Calculated properties

| compound | space group | system | theory | result |
|---|---|---|---|---|
| NaP4N7 | C2/c, no. 15 | for T = 300 K | DFT-r2SCAN | v_median of heat carriers along the axis of smallest κ 2.9 km/s; τ_median of heat carriers along the axis of smallest κ 20 ps |
| SnV4O12 | C2 | at 300 K | DFT-r2SCAN | median group speed of heat-conducting phonon modes 2.0 km/s |
| Cu2WTe4 | P-42m | at 600 K | r²SCAN+rVV10 | v_median of heat carriers along the axis of smallest κ 0.93 km/s; τ_median of heat carriers along the axis of smallest κ 24 ps |
| AgAl3As2Se2 | P-4m2 | at 300 K | DFT-r2SCAN | median vg of heat-carrying phonons along the κ_max direction 1.6 km/s; median lifetime of phonons carrying heat along the best-conducting direction 6.1 ps |
| CN | Pnnm | at 300 K | DFT-r2SCAN | median vg of heat-carrying phonons along the κ_max direction 8.3 km/s; median lifetime of phonons carrying heat along the best-conducting direction 29 ps |
| RbDyZnTe3 | Cmcm, no. 63 | for T = 300 K | r²SCAN+rVV10 | v_median of heat carriers along the axis of smallest κ 0.83 km/s; τ_median of heat carriers along the axis of smallest κ 16 ps |
| CoPdTeO6 | P-31c | at 300 K | r²SCAN+U | v_median of heat carriers along the axis of smallest κ 2.2 km/s; τ_median of heat carriers along the axis of smallest κ 16 ps |
| Janus SnSeS | P3m1, no. 156 | for T = 300 K | r²SCAN+rVV10 | median vg of heat-carrying phonons along the κ_max direction 2.4 km/s; median lifetime of phonons carrying heat along the best-conducting direction 14 ps |
| CaSc2S4 | Pnma, no. 62 | for T = 600 K | DFT-r2SCAN | median vg of heat-carrying phonons along the κ_max direction 2.3 km/s; median lifetime of phonons carrying heat along the best-conducting direction 1.3 ps |
| AgSiF6 | P-1, no. 2 | for T = 300 K | DFT-r2SCAN | v_median of heat carriers along the axis of smallest κ 1.9 km/s; τ_median of heat carriers along the axis of smallest κ 5.0 ps |
| KNdGeS4 | P2_1, no. 4 | for T = 600 K | r²SCAN+rVV10 | v_median of heat carriers along the axis of smallest κ 1.2 km/s; τ_median of heat carriers along the axis of smallest κ 4.7 ps |
| CaZnAsF | P4/nmm | at 300 K | DFT-r2SCAN | median vg of heat-carrying phonons along the κ_max direction 1.7 km/s; median lifetime of phonons carrying heat along the best-conducting direction 4.2 ps |